Simulation summary

omega-phase Ti; GGA-PBEsol; cell volume V: 49.41 Å³; number of atoms in the cell: 3
TiZrMgO5 in Cmc21; LDA; cell volume V (32 atoms): 385.0 Å³
AlCs2AgF6 in Fm-3m; PET-MAD-S 1.6 (machine-learned potential); unit cell volume: 655.4 Å³; number of formula units Z: 4
HfZr2Ir in I-42m; r²SCAN; volume of the unit cell (32 atoms): 658.9 Å³
SnCu4Ag in F-43m; GGA-PBEsol; unit cell volume (24 atoms): 334.1 Å³; volume per atom: 13.92 Å³
In in Im-3m; LDA; unit cell volume (2 atoms): 50.08 Å³; volume per atom: 25.04 Å³
ZrSiC2 in P63mc; GGA-PBEsol; volume of the unit cell: 104.9 Å³; number of formula units Z: 2
Cu3InO2 in R-3m; MACE-MPA-0 (machine-learned potential); volume of the unit cell (hexagonal axes, Z = 3): 287.7 Å³; volume per atom: 15.98 Å³
L10 ZnPt; GGA-PBE; conventional cell volume: 29.23 Å³; number of formula units Z: 1; volume per atom: 14.62 Å³
TlBi in Pm-3m; r²SCAN; unit cell volume: 61.89 Å³; number of atoms in the cell: 2; volume per atom: 30.94 Å³
IrCoNi2Si4 in Pm; GFN1-xTB (tight binding) (remark: doubtful: it relaxed to a cell whose proportions differ from the given one's by over 8%); volume of the unit cell: 110.5 Å³; number of formula units Z: 1; volume per atom: 13.82 Å³
Y6PO12 in R-3; HSE12s; conventional cell volume (hexagonal axes): 723.6 Å³; number of formula units Z: 3
Co2AgCu3Ca4O4S4 in C222; MACE-MPA-0 (machine-learned potential) (remark: doubtful: it relaxed to a cell whose proportions differ from the given one's by over 8%); cell volume: 538.0 Å³; number of atoms in the cell: 36
ZrHf2O6 in P-31m; r²SCAN; unit cell volume (Z = 1): 112.1 Å³; volume per atom: 12.46 Å³
Ga2WN4 in I-42d; r²SCAN; volume of the unit cell (Z = 4): 350.6 Å³
GaTiO3 in R3c; MACE-MPA-0 (machine-learned potential); unit cell volume (hexagonal axes, Z = 6): 316.7 Å³